With DFT (r2SCAN), we obtain for ZrTiF6 [Fm-3m] (remark: not the ground state) a cell volume V of 546.5 Å³ and a number of formula units Z of 4. Calculations on KAl11O16(OH)2 [R-3m] with DFT (r2SCAN) yield a conventional cell volume (hexagonal axes) of 944.6 Å³ and a number of formula units Z of 3. Calculations on LuBiMoO6 [Pca2_1] with DFT (PBEsol) yield a cell volume (36 atoms) of 473.8 Å³. Calculations on In4Al4NP7 [Cm] with GFN1-xTB (tight binding) yield a volume of the conventional unit cell (Z = 2) of 723.8 Å³. Calculations on Y3AuAl3Ge2 [P-62m] with OFR2 yield a unit cell volume of 178.6 Å³ and a number of atoms in the cell of 9. With DFT (PBEsol), we obtain for CaZnOTe [P6_3mc] a volume of the conventional unit cell of 167.6 Å³, a number of formula units Z of 2 and a volume per atom of 20.95 Å³. With DFT (PBEsol), we obtain for Hf5CB4 [R-3m] a volume of the conventional unit cell (hexagonal axes, Z = 3) of 402.8 Å³. With DFT (PBE), we obtain for boron nitride [F-43m] a conventional cell volume (Z = 4) of 47.66 Å³. With SevenNet-l3i5 (machine-learned potential), we obtain for Ti6IrPt [Pm-3] a unit cell volume of 127.6 Å³, a number of atoms in the cell of 8 and a volume per atom of 15.96 Å³. With r2SCAN+rVV10, we obtain for arsenic triselenide [P2_1/m] a unit-cell volume of 956.0 Å³ and a number of formula units Z of 8. Calculations on CsRbSF6 [P3m1] with OFR2 yield a volume of the unit cell of 149.7 Å³ and a number of formula units Z of 1. Calculations on Y4ThN5 [I4/m] with DFT (r2SCAN) yield a conventional cell volume of 305.0 Å³, a number of atoms in the cell of 20 and a volume per atom of 15.25 Å³. With DFT (r2SCAN), we obtain for Li4FeIr2O8 [I4/mmm] a cell volume (Z = 2) of 273.3 Å³. Calculations on TiFe2Al5 [I4/mmm] with DFT (r2SCAN) yield a volume of the conventional unit cell (16 atoms) of 225.8 Å³ and a volume per atom of 14.11 Å³. Calculations on NbAu5 [P2/m] with r2SCAN+D3(BJ)-ATM yield a unit cell volume of 105.0 Å³ and a number of atoms in the cell of 6. With MACE-MPA-0 (machine-learned potential), we obtain for Cs3CuGe4 [Pmmn] a volume of the conventional unit cell of 583.9 Å³ and a number of atoms in the cell of 16.